rMS-RPBEl predicts that CaCu2MgP2 (space group P-3m1) has a density of electronic states g(E) within roughly 0.2 eV on either side of the Fermi level of 0.070 states/eV per atom.
DFT (PBEsol) predicts that SrIn4 (space group I4/mmm) (on the lattice of KIn4) has a lowest ω_opt(Γ) (< 0 if imaginary) of 15.26 cm^-1.